Simulation summary

| crystal | symmetry | method | volume [Å³ per atom] |
|---|---|---|---|
| HfCrFeAl | F-43m | GGA-PBEsol | 14.1 |
| K2Bi2SnSe6 | P-31m, No. 162 | r2SCAN+rVV10 | 30.8 |